Calculated properties

compound & symmetry & system & functional & remark & E_form (EF at midgap) [eV] \\
\hline
Cd4 S3 Se1 & Pmn2₁, no. 31 & point defect Vac(Se), in the growth limit that most favours this defect & r2SCAN+rVV10 with HSE06 band edges & further charges may be stable & 1.26 \\
3R-molybdenum(IV) telluride & - & point defect Re(Mo), in the growth limit that most favours this defect & r2SCAN+rVV10 with HSE06 band edges & - & 0.79 \\
calcium aluminum hafnium oxide Ca₂Al₂Hf₂O₉ & Pbcn, no. 60 & point defect Vac(Ca), in the growth limit that most favours this defect & r2SCAN with HSE06 band edges & - & 0.52 \\
La2ZnPtO6 & P21/c & Zn vacancy, in the growth that favours it most & r2SCAN with HSE06 band edges & further charges may be stable & 0.25 \\